Calculated properties

NbFeCaSrO6 [F-43m]; r²SCAN+U; shortest Nb–O bond length 1.97 Å; shortest Fe–O bond length 1.99 Å; shortest Ca–O bond length 2.80 Å; shortest Sr–O bond length 2.80 Å
interface between Al(001) and BN(0001) (layered boron nitride structure); r²SCAN+rVV10 (remark: this method failed its lab check); work of separation 0.30 J m-2; metal–substrate work of adhesion Wa (not exceeding 2σ_metal) 0.30 J m-2; θc 139 degrees [measured: Al on BN (cubic): work of adhesion = 0.943 J/m² (polycrystal, liquid metal, high pressure high temperature contact, from solidified droplets, wetting angle)]
InSiSe3 [P-31m], Si vacancy; HSE06 (remark: further charges may be stable); double donor level (+/2+) above Ev 0.57 eV; double donor level (+/2+) below Ec 1.07 eV; donor level (0/+) above Ev 0.83 eV; donor ionization energy (0/+) 0.80 eV; transition level (2−/0) above Ev 1.29 eV; transition level (2−/0) below Ec 0.34 eV
TiWRuAl3 [Amm2]; SevenNet-0 (machine-learned potential) (remark: without LO-TO splitting); highest-frequency Γ mode without LO–TO splitting 304 cm⁻¹